1. CuAu3(100) (Pm-3m)/germanium dioxide (100) (P4_2/mnm) stack: r2SCAN+rVV10 (remark: this method failed a lab check: work of separation) interface separation energy 0.86 J m⁻²
2. TaCr2Si6 (space group C222): r2SCAN unsigned quadrupole coupling constant (QCC) of Cr 7.69 MHz, frequency of the uppermost Cr NQR line 4.10 MHz
3. AcSnRuO6 (space group P-31c): r2SCAN magnetic moment per atom 0.0 μB/atom
4. Ac3Si2S8I (space group C2/c), point defect S_Si, in the growth environment that most promotes this defect: r2SCAN+rVV10 with HSE06 band edges (remark: further charges may be stable) E_form (EF at midgap) 2.42 eV